Calculated properties

Compound	Symmetry	Functional	Result
Y4OSe3	I4/mmm, no. 139	r2SCAN meta-GGA	shear modulus μ 40 GPa; Young's modulus of elasticity 105 GPa
ZnInAlO4	Cmcm	HSE06 hybrid DFT	computed energy band gap 3.34 eV